Calculated properties

| Crystal | Symmetry | Method | Remark | Result |
|---|---|---|---|---|
| ZnNi<sub>5</sub>Sc<sub>6</sub> | Cmmm, orthorhombic | r²SCAN | - | partial DOS of Sc 3d states at E<sub>F</sub> per eV and Sc atom 0.55; partial DOS of Ni 3d states at E<sub>F</sub> per eV and Ni atom 0.46; partial DOS of Zn 3d states at E<sub>F</sub> per eV and Zn atom 0.012 |
| CeTlNa<sub>2</sub>Br<sub>6</sub> | R3, rhombohedral | r2SCAN+U | - | shortest Na–Br bond length 2.92 angstrom; shortest Ce–Br bond length 2.93 angstrom; shortest Tl–Br bond length 3.24 angstrom |
| GaCaGe<sub>3</sub> | P2<sub>1</sub>/m, monoclinic | r²SCAN | metallic, and in good metals electrons carry most of the heat | K/G 1.44; P-wave velocity V<sub>P</sub> 4.78 km s⁻¹; shear sound velocity 2.87 km s⁻¹; average speed of sound 3.18 km s⁻¹; Θ<sub>D</sub> 335 K; minimum lattice thermal conductivity κ<sub>min</sub> 0.73 W m⁻¹ K⁻¹ |
| LiAg₂IBr₆ | P1 | r2SCAN+rVV10 | - | m<sub>h</sub>* at 4° from [1−11] 0.58 m₀; m<sub>h</sub>* at 6° from [110] 2.2 m₀; m<sub>h</sub>* at 13° from [1−1−1] 9.8 m₀ |